At the HSE level, rhombohedral Na4Lu4SeS7 in R3m shows a cell volume V (hexagonal axes) of 1069 Å³ and a number of formula units Z of 3.
According to GGA-PBE, cubic Pd2LiBi in Fm-3m has a cell volume V (16 atoms) of 282.9 Å³ and a volume per atom of 17.68 Å³.
At the r²SCAN+rVV10 level, monoclinic CaAlSiN3 in Cc shows a cell volume V of 279.1 Å³ and a number of atoms in the cell of 24.
At the r²SCAN level, tetragonal Zr2Pd2AlSb in I-42d shows a cell volume V (24 atoms) of 495.4 Å³.
At the r²SCAN level, tetragonal YbZn2Ga2 in I4/mmm shows a cell volume V of 181.8 Å³ and a number of atoms in the cell of 10.
According to HSE, monoclinic NaCuHgHfO4 in P2/c has a cell volume V of 240.5 Å³ and a number of formula units Z of 2.
At the r²SCAN level, lanarkite (Pb2O(SO4)) shows a cell volume V of 503.4 Å³ and a number of formula units Z of 4.
According to r²SCAN, monoclinic Cu2CdSiTe4 in Pc has a cell volume V (Z = 2) of 448.8 Å³.
According to r²SCAN, monoclinic RbSO2F in P2_1/m has a cell volume V of 191.7 Å³ and a number of formula units Z of 2.
According to optB88-vdW, tetragonal LaIrGe3 in I4mm has a cell volume V of 207.0 Å³ and a number of formula units Z of 2.
According to optB88-vdW, tetragonal Sn2SSe in I4_1/amd has a cell volume V (16 atoms) of 440.7 Å³.
At the r²SCAN level, hexagonal LuAu3Ga2O6 in P6_3/mcm shows a cell volume V (24 atoms) of 314.6 Å³ and a volume per atom of 13.11 Å³.
According to BEEF-vdW, tetragonal Rb2NiO2 in I4/mmm has a cell volume V (10 atoms) of 244.7 Å³.
According to r²SCAN+rVV10, tetragonal CsAg2As in I4_1/amd has a cell volume V of 540.5 Å³ and a number of formula units Z of 4.
At the r²SCAN level, tetragonal Ni2Pd9AlTe2 in P4/mmm shows a cell volume V of 228.5 Å³, a number of atoms in the cell of 14 and a volume per atom of 16.32 Å³.
At the MACE-MPA-0 (machine-learned potential) level, Na4GeO3 in Cc shows a cell volume V of 510.8 Å³ and a number of atoms in the cell of 32.